cubic InAl3As4 (P-43m), Cd-on-In substitution / r2SCAN, against HSE06's band edges / EA − EV: 0.18 eV / depth ΔE of the deepest defect level from the closer of Ec and Ev: 0.18 eV
tetragonal Sr2HfO4 (P4_2/ncm), Ga-on-Hf substitution / r2SCAN, against HSE06's band edges / EA − EV: 1.15 eV / depth ΔE of the deepest defect level from the closer of Ec and Ev: 1.15 eV / defect-related photoluminescence (PL) peak energy: 3.11 eV / classical capture barrier: 2.11 eV